{"formula": "orthorhombic YZnIn", "sg": "Imma", "xc": "revPBE", "volume of the unit cell (Z = 4) [Å³]": 275.7, "volume per atom [Å³]": 22.97}
{"formula": "trigonal In15RhGe16Te48", "sg": "P312", "xc": "r²SCAN+rVV10", "volume of the unit cell (80 atoms) [Å³]": 2530}
{"formula": "rhombohedral FeF3", "sg": "R-3c", "xc": "r²SCAN+rVV10", "volume of the unit cell (hexagonal axes) [Å³]": 289.4, "number of formula units Z": 6}
{"formula": "Lu24Cu23BO72", "sg": "P-1", "xc": "r²SCAN+U", "volume of the unit cell (Z = 1) [Å³]": 1306}
{"formula": "tetragonal Ta2Mo3", "sg": "P4/mmm", "xc": "DFT-r2SCAN", "volume of the unit cell (10 atoms) [Å³]": 164.4}
{"formula": "tetragonal TiAuAl2", "sg": "P4/mmm", "xc": "DFT-r2SCAN", "volume of the unit cell (4 atoms) [Å³]": 62.79}
{"formula": "HgSc(CO3)2", "sg": "R-3", "xc": "DFT-r2SCAN", "volume of the unit cell (hexagonal axes, Z = 3) [Å³]": 381.0}
{"formula": "monoclinic TiZn2Si", "sg": "C2/m", "xc": "DFT-PBEsol", "volume of the unit cell [Å³]": 110.3, "number of atoms in the cell": 8}
{"formula": "YIn3N4", "sg": "P-43m", "xc": "PET-MAD-S 1.6 (machine-learned potential)", "volume of the unit cell (Z = 1) [Å³]": 130.6, "volume per atom [Å³]": 16.32}
{"formula": "orthorhombic Bi2TeO6", "sg": "Cmce", "xc": "DFT-r2SCAN", "volume of the unit cell (Z = 4) [Å³]": 483.5, "volume per atom [Å³]": 13.43}
{"formula": "hexagonal NaBC", "sg": "P6_3/mmc", "xc": "AM05", "volume of the unit cell [Å³]": 57.45, "number of atoms in the cell": 6, "volume per atom [Å³]": 9.575}
{"formula": "rhombohedral Al5NP4", "sg": "R3m", "xc": "DFT-PBEsol", "volume of the unit cell (hexagonal axes, 30 atoms) [Å³]": 549.8}